At the DFT-LDA level, trigonal SrIrRhO6 in P-31m (remark: doubtful: it includes the strain energy of another functional's geometry) shows an energy relative to the P312 order of 18.42 meV/atom.